{"compound": "Ag2UCl6", "space_group": "P-6", "method": "r²SCAN+rVV10", "volume of the unit cell (9 atoms) [Å³]": 196.1, "volume per atom [Å³]": 21.79}